Simulation summary

ZrCu2Cl6 (space group R-3) by r2SCAN -> cell volume (hexagonal axes, 27 atoms) 638.8 Å³